orthorhombic perovskite NaO3Os | B3LYP | formation energy: -1.42 eV/atom
BaAg2Zn2 intermetallic (space group No. 139) | r2SCAN | formation energy: -0.20 eV/atom